Computed values

With DFT (r2SCAN), we obtain for NdY3S6 (space group P21/m) a clamped-ion dielectric permittivity ε(∞) of 6.28, an ionic contribution to the dielectric constant of 9.17, a refractive index n of 2.51, a linear birefringence of 0.046, a sub-bandgap reflectance of 0.184 and an α$_{e}$ of 36.2 Å³ per formula unit.
With hybrid DFT (HSE06), we obtain for C$_{3}$N$_{6}$Y$_{2}$ (space group C2/m, No. 12) a clamped-ion dielectric permittivity ε(∞) of 4.02, a refractive index n of 2.01, a linear birefringence of 0.648, a sub-bandgap reflectance of 0.112 and an α$_{e}$ of 16.8 Å³ per formula unit.
With DFT (r2SCAN), we obtain for Ag$_{2}$BeGeO$_{4}$ (space group I$\bar{4}$, No. 82) a clamped-ion dielectric permittivity ε(∞) of 4.34, an ionic contribution to the dielectric constant of 6.06, a refractive index n of 2.08, a linear birefringence of 0.036, a sub-bandgap reflectance of 0.123 and an α$_{e}$ of 11.8 Å³ per formula unit.
Calculations on IrO$_{6}$Sc$_{3}$ (space group R$\bar{3}$, No. 148) with DFT (r2SCAN) yield a clamped-ion dielectric permittivity ε(∞) of 5.07, an ionic contribution to the dielectric constant of 8.95, a refractive index n of 2.25, a linear birefringence of 0.005, a sub-bandgap reflectance of 0.148 and an α$_{e}$ of 16.1 Å³ per formula unit.
Calculations on Ca$_{4}$SSe$_{3}$ (space group P4/mmm, No. 123) with hybrid DFT (HSE06) yield a clamped-ion dielectric permittivity ε(∞) of 4.84, a refractive index n of 2.20, a linear birefringence of 0.002, a sub-bandgap reflectance of 0.141 and an α$_{e}$ of 26.9 Å³ per formula unit.
With hybrid DFT (HSE06), we obtain for Na$_{2}$PtS$_{2}$ (space group Cmc2$_{1}$, No. 36) a clamped-ion dielectric permittivity ε(∞) of 5.31, a refractive index n of 2.30, a linear birefringence of 0.750, a sub-bandgap reflectance of 0.156 and an α$_{e}$ of 14.1 Å³ per formula unit.
With hybrid DFT (HSE06), we obtain for F$_{3}$Na$_{2}$O$_{4}$SV (space group P$\bar{1}$, No. 2) a clamped-ion dielectric permittivity ε(∞) of 2.31, a refractive index n of 1.52, a linear birefringence of 0.070, a sub-bandgap reflectance of 0.042 and an α$_{e}$ of 9.92 Å³ per formula unit.
Calculations on AlLa$_{2}$O$_{6}$V (space group P2$_{1}$/c, No. 14) with r2SCAN+U and HSE06 yield a clamped-ion dielectric permittivity ε(∞) of 4.52, an ionic contribution to the dielectric constant of 21.1, a refractive index n of 2.13, a linear birefringence of 0.078, a sub-bandgap reflectance of 0.130 and an α$_{e}$ of 14.9 Å³ per formula unit.
Calculations on Cs$_{2}$Se$_{4}$Si (space group C2/m, No. 12) with hybrid DFT (HSE06) yield a clamped-ion dielectric permittivity ε(∞) of 3.98, a refractive index n of 2.00, a linear birefringence of 0.219, a sub-bandgap reflectance of 0.110 and an α$_{e}$ of 29.1 Å³ per formula unit.
Calculations on CaO$_{12}$Rh$_{2}$Sr$_{7}$ (space group R32, No. 155) with hybrid DFT (HSE06) yield a clamped-ion dielectric permittivity ε(∞) of 4.35, a refractive index n of 2.08, a linear birefringence of 0.035, a sub-bandgap reflectance of 0.124 and an α$_{e}$ of 40.0 Å³ per formula unit.
Calculations on Br$_{6}$Nd$_{4}$S$_{3}$ (space group C2/c, No. 15) with hybrid DFT (HSE06) yield a clamped-ion dielectric permittivity ε(∞) of 4.81, a refractive index n of 2.19, a linear birefringence of 0.093, a sub-bandgap reflectance of 0.140 and an α$_{e}$ of 48.0 Å³ per formula unit.
Calculations on Bi3SbTe6 (space group P21/m) with r2SCAN and r2SCAN+rVV10 yield a clamped-ion dielectric permittivity ε(∞) of 20.9, an ionic contribution to the dielectric constant of 38.2, a refractive index n of 4.57, a linear birefringence of 1.052, a sub-bandgap reflectance of 0.411 and an α$_{e}$ of 73.8 Å³ per formula unit.
With hybrid DFT (HSE06), we obtain for SbSe$_{2}$ (space group C2/m, No. 12) a clamped-ion dielectric permittivity ε(∞) of 11.4, a refractive index n of 3.38, a linear birefringence of 1.089, a sub-bandgap reflectance of 0.295 and an α$_{e}$ of 15.8 Å³ per formula unit.
With hybrid DFT (HSE06), we obtain for Ca$_{6}$S$_{5}$Se (space group C2/m, No. 12) a clamped-ion dielectric permittivity ε(∞) of 4.54, a refractive index n of 2.13, a linear birefringence of 0.001, a sub-bandgap reflectance of 0.130 and an α$_{e}$ of 36.6 Å³ per formula unit.
Calculations on BClH$_{4}$Na$_{2}$O$_{4}$ (space group P4/nmm, No. 129) with DFT (r2SCAN) yield a clamped-ion dielectric permittivity ε(∞) of 2.32, an ionic contribution to the dielectric constant of 2.48, a refractive index n of 1.52, a linear birefringence of 0.016, a sub-bandgap reflectance of 0.043 and an α$_{e}$ of 9.11 Å³ per formula unit. Experiment gives Na2[B(OH)4]Cl (P4/nmm) a refractive index of 1.519 (teepleite, at 589 nm, in the basal plane).
Calculations on ilmenite KO$_{3}$Sb with hybrid DFT (HSE06) yield a clamped-ion dielectric permittivity ε(∞) of 2.93, a refractive index n of 1.71, a linear birefringence of 0.158, a sub-bandgap reflectance of 0.069 and an α$_{e}$ of 7.20 Å³ per formula unit.
With hybrid DFT (HSE06), we obtain for Bi$_{2}$O$_{12}$Sm$_{2}$Ti$_{3}$ (space group I4/mmm, No. 139) a clamped-ion dielectric permittivity ε(∞) of 5.38, a refractive index n of 2.32, a linear birefringence of 0.059, a sub-bandgap reflectance of 0.158 and an α$_{e}$ of 33.3 Å³ per formula unit.
With r2SCAN and r2SCAN+rVV10, we obtain for Au$_{2}$S$_{2}$Sr (space group I4$_{1}$/amd, No. 141) a clamped-ion dielectric permittivity ε(∞) of 6.45, an ionic contribution to the dielectric constant of 5.92, a refractive index n of 2.54, a linear birefringence of 0.021, a sub-bandgap reflectance of 0.189 and an α$_{e}$ of 18.3 Å³ per formula unit.
With hybrid DFT (HSE06), we obtain for As$_{3}$ClO$_{12}$Sr$_{5}$ apatite a clamped-ion dielectric permittivity ε(∞) of 2.89, a refractive index n of 1.70, a linear birefringence of 0.001, a sub-bandgap reflectance of 0.067 and an α$_{e}$ of 30.4 Å³ per formula unit.
Calculations on BrOYb (space group P4/nmm, No. 129) with PBEsol+U yield a clamped-ion dielectric permittivity ε(∞) of 4.55, an ionic contribution to the dielectric constant of 10.8, a refractive index n of 2.13, a linear birefringence of 0.277, a sub-bandgap reflectance of 0.131 and an α$_{e}$ of 7.69 Å³ per formula unit.
With DFT (r2SCAN), we obtain for AuCuS$_{2}$Se$_{2}$ (space group P2$_{1}$/m, No. 11) a clamped-ion dielectric permittivity ε(∞) of 14.8, an ionic contribution to the dielectric constant of 1.44, a refractive index n of 3.85, a linear birefringence of 1.185, a sub-bandgap reflectance of 0.345 and an α$_{e}$ of 24.7 Å³ per formula unit.
With hybrid DFT (HSE06), we obtain for O$_{24}$VZr$_{11}$ (space group P1, No. 1) a clamped-ion dielectric permittivity ε(∞) of 4.60, a refractive index n of 2.14, a linear birefringence of 0.063, a sub-bandgap reflectance of 0.132 and an α$_{e}$ of 54.9 Å³ per formula unit.
Calculations on Ga2Al3P3Se3 (space group Pmc21) with r2SCANh yield a clamped-ion dielectric permittivity ε(∞) of 6.74, a frequency of the lowest Γ-point optical mode of 62 cm⁻¹ and an ω$_{max}$(Γ) with LO–TO splitting of 464 cm⁻¹.
Calculations on CdMgSe$_{4}$Zn$_{2}$ (space group I$\bar{4}$2m, No. 121) with hybrid DFT (HSE06) yield a clamped-ion dielectric permittivity ε(∞) of 5.53, a refractive index n of 2.35, a linear birefringence of 0.002, a sub-bandgap reflectance of 0.163 and an α$_{e}$ of 28.4 Å³ per formula unit.